{"formula": "Be1 Hg3 Se2 Te2", "sg": "R3m, No. 160", "xc": "PET-MAD-S 1.6 (machine-learned potential)", "unit cell volume (hexagonal axes, 24 atoms) [Å³]": 706.2}
{"formula": "cubic Rb2SnBr6", "xc": "r²SCAN+rVV10", "unit cell volume [Å³]": 1187, "number of atoms in the cell": 36, "volume per atom [Å³]": 32.97}
{"formula": "NaSn6Ge24WTe32", "sg": "R3m", "xc": "r²SCAN+rVV10", "unit cell volume (hexagonal axes, Z = 3) [Å³]": 5414}
{"formula": "Ge1 O8 Ti2 Zr1", "sg": "Pmmm, No. 47", "xc": "SevenNet-0 (machine-learned potential)", "unit cell volume (Z = 1) [Å³]": 134.7}
{"formula": "NbTaW4CN5", "sg": "Pm", "xc": "r²SCAN+rVV10", "unit cell volume (12 atoms) [Å³]": 124.3}
{"formula": "Al1 Li2 Pd1", "sg": "F-43m, No. 216", "xc": "rev-vdW-DF2", "unit cell volume (16 atoms) [Å³]": 225.3, "volume per atom [Å³]": 14.08}
{"formula": "Al3 In1 P4", "sg": "Pm, No. 6", "xc": "DFT-HSE06", "unit cell volume [Å³]": 173.5, "number of formula units Z": 1}
{"formula": "CuNi2S3", "sg": "R3m", "xc": "DFT-r2SCAN", "unit cell volume (hexagonal axes) [Å³]": 268.4, "number of formula units Z": 3}
{"formula": "TiTaAlC", "sg": "P-6m2", "xc": "DFT-PBEsol", "unit cell volume (8 atoms) [Å³]": 110.4}
{"formula": "Bi3GaBr3", "sg": "Pm-3m", "xc": "PET-OMAD-S (machine-learned potential)", "unit cell volume (Z = 1) [Å³]": 218.5}
{"formula": "As1 Ba1 Pt1", "sg": "P213, No. 198", "xc": "DFT-r2SCAN", "unit cell volume (Z = 4) [Å³]": 309.4, "volume per atom [Å³]": 25.78}
{"formula": "Pt1 Si4 Zr1", "sg": "Amm2, No. 38", "xc": "PET-OMat-S (machine-learned potential)", "remark": "doubtful: it relaxed to a cell whose proportions differ from the given one's by over 8%", "unit cell volume [Å³]": 187.2, "number of formula units Z": 2}